Simulation summary

Calculations on WSSe (Pnnm) with rev-vdW-DF2 yield a volume of the unit cell (Z = 4) of 231.9 Å³.

Calculations on rhombohedral AuAlS2 (R-3m) with GGA-PBEsol yield a volume of the unit cell (hexagonal axes) of 228.7 Å³ and a number of formula units Z of 3.